According to r2SCAN, TaCrPd6 (space group P4/mmm, tetragonal) has a unit cell volume (Z = 1) of 120.5 Å³ and a volume per atom of 15.06 Å³. At the HSE06 level, NiAg2Cu2Ir2 (space group Cm, monoclinic) shows a unit cell volume of 195.2 Å³ and a number of atoms in the cell of 14. According to HSE06, Ga5AlSb5As (space group P3m1) has a unit cell volume of 334.6 Å³, a number of formula units Z of 1 and a volume per atom of 27.89 Å³. According to rev-vdW-DF2, AuI (space group Cmcm, orthorhombic) has a unit cell volume (8 atoms) of 249.8 Å³ and a volume per atom of 31.23 Å³. At the r2SCAN+rVV10 level, ordered SnS0.8Se0.2 (space group R-3m, rhombohedral) shows a unit cell volume (hexagonal axes, 30 atoms) of 739.1 Å³. According to MACE-MPA-0+D3(BJ) (machine-learned potential), CuSe2NbO7 (space group Cmcm, orthorhombic) has a unit cell volume (44 atoms) of 596.5 Å³. According to MACE-MPA-0 (machine-learned potential), AuCuSn2 (space group Pnnm, orthorhombic) has a unit cell volume of 173.5 Å³, a number of atoms in the cell of 8 and a volume per atom of 21.68 Å³. At the r2SCAN+rVV10 level, RbAlF4 (space group P4/mbm, tetragonal) shows a unit cell volume of 160.9 Å³ and a number of formula units Z of 2. According to r2SCAN, Sc3Mg3RhPd2 (space group P-62m, hexagonal) has a unit cell volume of 170.4 Å³ and a number of formula units Z of 1. At the EAM (force field) level, Pt4Au3 (space group R3, rhombohedral) shows a unit cell volume (hexagonal axes, Z = 3) of 331.2 Å³. According to r2SCAN, Ba2Zn4SnSi3 (space group P4mm) has a unit cell volume of 217.5 Å³, a number of formula units Z of 1 and a volume per atom of 21.75 Å³. At the rev-vdW-DF2 level, YbLuO2Cl2 (space group P2/m, monoclinic) shows a unit cell volume of 218.7 Å³, a number of formula units Z of 2 and a volume per atom of 18.22 Å³. According to r2SCAN+rVV10, KMoO2(PO4) (space group Fddd, orthorhombic) has a unit cell volume of 2085 Å³ and a number of atoms in the cell of 144. At the RPBE level, BiMg2VO6 (space group Pnma, orthorhombic) shows a unit cell volume (40 atoms) of 573.6 Å³. At the r2SCAN+rVV10 level, ordered RbIn0.5Al0.5F3 (space group P-1, triclinic) shows a unit cell volume of 167.4 Å³ and a number of atoms in the cell of 10. According to HSEsol, ordered Mg0.4Cd0.2Zn0.4Te (space group I-4m2, tetragonal) has a unit cell volume (20 atoms) of 622.1 Å³.